DFT results

Calculations on Lu3IrO7 in P21/m with r2SCAN yield a mh* (2° from c) of 2.9 mₑ, a hole eff. mass (b direction) of 3.2 mₑ and a hole eff. mass (2° from bc-plane normal) of 47 mₑ.
Calculations on Pd2LaRbH6 in #15 with r2SCAN yield a mh* (⊥ bc plane) of 0.96 mₑ, a c-axis hole mass mh,c of 3.3 mₑ and a hole eff. mass (b direction) of 4.3 mₑ.
With r2SCAN, we obtain for IrNaK2F6 in #87 a hole effective mass in the ab plane of 13 mₑ and a c-axis hole mass mh,c of 14 mₑ.
Calculations on CsRb3I4 in Cmmm with r²SCAN+rVV10 yield a c-axis hole mass mh,c of 2.3 mₑ, a mh* along a of 2.4 mₑ and a hole eff. mass (b direction) of 2.8 mₑ.
Calculations on SnTe in #62 with r²SCAN+rVV10 yield a hole eff. mass (b direction) of 0.17 mₑ, a c-axis hole mass mh,c of 0.19 mₑ and a mh* along a of 0.94 mₑ. Experiment gives SnTe (Fm-3m) a hole mass of 0.07 m_e. Experiment gives SnTe (cubic, Fm-3m) a hole mass of 0.13 m_e (first valence band).
With r²SCAN+U+rVV10, we obtain for FeK2Br4 in #2 a mh* (2° from b) of 18 mₑ.
With r²SCAN+rVV10, we obtain for C8H17B10NO in #4 a hole eff. mass (b direction) of 22 mₑ.
With r²SCAN+U, we obtain for VOF in #4 a hole eff. mass (14° from bc-plane normal) of 3.7 mₑ, a mh* (14° from c) of 6.7 mₑ and a hole eff. mass (b direction) of 7.2 mₑ.
Calculations on AlMnTlF6 in #149 with r²SCAN+U yield a hole effective mass in the ab plane of 12 mₑ and a c-axis hole mass mh,c of 11 mₑ.
Calculations on Pa2SrRb2O7 in #139 with r2SCAN yield a hole effective mass in the ab plane of 4.0 mₑ and a c-axis hole mass mh,c of 12 mₑ.
With r²SCAN+U+rVV10, we obtain for NiRbAsCl6 in #149 a hole effective mass in the ab plane of 13 mₑ and a c-axis hole mass mh,c of 14 mₑ.
With r²SCAN+rVV10, we obtain for GaAgSiSe4 in #82 a hole effective mass in the ab plane of 1.6 mₑ and a c-axis hole mass mh,c of 1.8 mₑ.
With r²SCAN+rVV10, we obtain for C14H18BrNOS in P21 a hole eff. mass (b direction) of 2.9 mₑ.
Calculations on Pd2CuF6 in #15 with r²SCAN+rVV10 yield a hole eff. mass (b direction) of 2.7 mₑ, a mh* (9° from c) of 5.5 mₑ and a hole eff. mass (9° from bc-plane normal) of 21 mₑ.
Calculations on AlZnAsSe in #160 with r2SCAN yield a hole effective mass in the ab plane of 0.40 mₑ and a c-axis hole mass mh,c of 1.6 mₑ.
With r²SCAN+rVV10, we obtain for Hg2Fr3Cl2F5 in #139 a hole effective mass in the ab plane of 1.8 mₑ.
Calculations on MgCa2BaSi2O8 in #147 with r2SCAN yield a hole effective mass in the ab plane of 14 mₑ and a c-axis hole mass mh,c of 3.0 mₑ.
Calculations on C9H16N2O7S in #4 with r²SCAN+rVV10 yield a mh* along a of 3.7 mₑ and a hole eff. mass (b direction) of 6.8 mₑ.
Calculations on NiCaP2O7 in #2 with r²SCAN+U yield a hole effective mass at 40° from the c* axis of 8.0 mₑ and a mh* (12° from b) of 21 mₑ.
Calculations on Rb2ZnSe2O6 in #166 with r2SCAN yield a hole effective mass in the ab plane of 5.4 mₑ.
Calculations on post-perovskite SnCaO3 with r2SCAN yield a c-axis hole mass mh,c of 1.9 mₑ, a mh* along a of 5.2 mₑ and a hole eff. mass (b direction) of 6.7 mₑ.
With r²SCAN+rVV10, we obtain for BiSr4AsO in #107 a hole effective mass in the ab plane of 0.31 mₑ and a c-axis hole mass mh,c of 12 mₑ.
With r2SCAN, we obtain for K3LaTe2O9 in P63/mmc a hole effective mass in the ab plane of 3.6 mₑ and a c-axis hole mass mh,c of 6.2 mₑ.
Calculations on C5H5AlBr3N in P21/c with r²SCAN+rVV10 yield an effective mass of holes at 10° to the a-axis of 3.2 mₑ and a hole effective mass at 10° from the c* axis of 14 mₑ.
With r²SCAN+rVV10, we obtain for NbKRbCl6 in #163 a hole effective mass in the ab plane of 11 mₑ and a c-axis hole mass mh,c of 7.3 mₑ.
Calculations on InScMgTe3 in #63 with r²SCAN+rVV10 yield a hole eff. mass (b direction) of 0.41 mₑ, a mh* along a of 0.48 mₑ and a c-axis hole mass mh,c of 1.0 mₑ.
With r²SCAN+rVV10, we obtain for TaAsO4 in #12 a hole effective mass at 7° from the c* axis of 1.4 mₑ, an effective mass of holes at 7° to the a-axis of 1.9 mₑ and a hole eff. mass (b direction) of 4.5 mₑ.
With r2SCAN, we obtain for MgBiLiO4 in #74 a mh* along a of 1.5 mₑ and a c-axis hole mass mh,c of 28 mₑ.
With r2SCAN, we obtain for orthorhombic TaAgO3 in #63 a c-axis hole mass mh,c of 1.8 mₑ, a hole eff. mass (b direction) of 2.8 mₑ and a mh* along a of 3.2 mₑ.
With r²SCAN+rVV10, we obtain for Rb7O2Br3 in I4/mmm a hole effective mass in the ab plane of 1.0 mₑ.
Calculations on PuCsO4 in #14 with r2SCAN yield an effective mass of holes at 5° to the a-axis of 4.4 mₑ, a hole eff. mass (b direction) of 9.6 mₑ and a hole effective mass at 5° from the c* axis of 10 mₑ.
Calculations on GaCr5Se8 in C2/m with r2SCAN yield a hole effective mass at 17° from [10−1] of 0.51 mₑ, a hole eff. mass (b direction) of 2.0 mₑ and a hole effective mass at 23° from [101] of 4.8 mₑ.